r2SCAN+U run on LaFe₀.₂₅V₀.₇₅O₃ (P2₁/c), statistically disordered mixed crystal finished: heat of formation = -3.15 eV per atom
r2SCAN run on CsLaThTiO6 (P4/nmm) finished: heat of formation = -3.47 eV per atom
r2SCAN+U run on chromium sesquioxide (R3̄) finished: heat of formation = -2.30 eV per atom [lab value: Cr2O3 (R-3c): formation enthalpy -1139.7 kJ/mol (298 K)]
PBEsol run on Ca₂MgGa₃ (R3̄m) finished: heat of formation = -0.42 eV per atom
r2SCAN run on In4FeRu3Ga4 (Imm2) (remark: doubtful: it includes the strain energy of another functional's geometry) finished: heat of formation = -0.02 eV per atom
MACE-MPA-0 (machine-learned potential) run on BaSr₅ZrO₈ (Immm) finished: heat of formation = -2.98 eV per atom
r2SCAN run on Ag2Ga2GeO6 (C2/m) finished: heat of formation = -1.48 eV per atom
r2SCAN run on BaCuIn₂Sn (I4mm) finished: heat of formation = -0.46 eV per atom
r2SCAN run on CsRb2I3Br6 (C2/m) finished: heat of formation = -1.23 eV per atom
r2SCAN+rVV10 run on PaNI (R-3m) finished: heat of formation = -1.76 eV per atom
r2SCAN+rVV10 run on MgZnSi2P4 (Cm) finished: heat of formation = -0.38 eV per atom
PBEsol run on PdCuAl₂ (Fm3̄m) finished: heat of formation = -0.56 eV per atom
r2SCAN run on Zr35Ga (P-6m2), no spin finished: heat of formation = -0.01 eV per atom
r2SCAN+U+rVV10 run on fairfieldite (Ca₂Mn(PO₄)₂·2H₂O) finished: heat of formation = -2.39 eV per atom
PBE run on TmPt2 (Fd-3m) finished: heat of formation = -1.10 eV per atom
r2SCAN run on WPt₉Al₂ (P4/mmm) finished: heat of formation = -0.56 eV per atom
SevenNet-l3i5 (machine-learned potential) run on Mg2PtAg (P4/mmm) finished: heat of formation = -0.56 eV per atom
r2SCAN run on NbCo₂B₂ (Cmc2₁) finished: heat of formation = -0.45 eV per atom
r2SCAN+U+rVV10 run on C₈H₈Cu₃Na₂O₁₆ (P1̄) finished: heat of formation = -1.05 eV per atom
r2SCAN+D4 run on tellurium disulfide (P2₁2₁2₁) finished: heat of formation = 0.11 eV per atom
r2SCAN+rVV10 run on C₁₂H₃₆AlCl₃O₆S₆ (R3̄) finished: heat of formation = -0.44 eV per atom
r2SCAN run on YRh₃As (I4mm) finished: heat of formation = -0.77 eV per atom
r2SCAN run on YFe₂Sn₂ (I4/mmm) finished: heat of formation = -0.18 eV per atom
HSE06+D3 run on W₄(N₂)(N₃Br)(N₃)₂₂ (P1) finished: heat of formation = 0.66 eV per atom